First-principles data

PtGe2 (010)/KF (100) Schottky contact by r2SCAN+rVV10 with HSE06 band edges (remark: this method failed a lab check: a barrier's change between two metals on one substrate) => barrier height ΦBn 2.70 eV, barrier height ΦBp 5.70 eV
FeNi3 (100)/Zr3GeO8 (001) Schottky contact by r2SCAN+rVV10 with HSE06 band edges (remark: this method failed a lab check: a barrier's change between two metals on one substrate) => barrier height ΦBn 2.41 eV, barrier height ΦBp 3.30 eV